DFT results

Compound; Method; Best power factor with holes, as a mean over directions, by a model fitted to full matrix elements [μW/(cm K²)]; Best power factor with electrons, as a mean over directions, by a model fitted to full matrix elements [μW/(cm K²)]
zinc-blende magnesium telluride; a model fitted to full electron-phonon transport (PBEsol, on bands fitted to HSE06's, with spin-orbit coupling); 7.1; 13